Calculated properties

Formula & Space group & Method & Scandium 3d density of states at the Fermi energy per eV per scandium atom & Palladium 4d density of states at the Fermi energy per eV per palladium atom & Cadmium 4d density of states at the Fermi energy per eV per cadmium atom \\
\hline
ScPd$_{2}$Cd & Fm$\bar{3}$m & DFT-r2SCAN & 0.82 & 0.19 & 0.009 \\